First-principles data

[HSE06 + SOC] KHSeO₃ [P1̄], n-type carriers: thermopower at 600 K for a doping level of 1e+18 cm⁻³ = -698 uV/K, thermopower at 600 K for a doping level of 1e+19 cm⁻³ = -499 uV/K, thermopower at 600 K for a doping level of 1e+20 cm⁻³ = -304 uV/K, thermopower at 600 K for a doping level of 1e+21 cm⁻³ = -128 uV/K
[r²SCAN] La₃Rh₄Sb₄ [Immm]: La-5d N(EF) per eV per La atom = 0.49, La-4f N(EF) per eV per La atom = 0.062, Rh-4d N(EF) per eV per Rh atom = 0.47, Sb-5s N(EF) per eV per Sb atom = 0.014, Sb-5p N(EF) per eV per Sb atom = 0.24
[r²SCAN] La₆MgGe₂S₁₄ [P3]: average Bader charge of La = 1.96 e, average Bader charge of Mg = 1.69 e, average Bader charge of Ge = 1.44 e, average Bader charge of S = -1.17 e
[r2SCAN + SOC] Cs₂Al₂O(PO₄)₂ [P1̄], n-type carriers: thermopower at 300 K for a doping level of 1e+18 cm⁻³ = -394 uV/K, thermopower at 300 K for a doping level of 1e+19 cm⁻³ = -204 uV/K, thermopower at 300 K for a doping level of 1e+20 cm⁻³ = -64 uV/K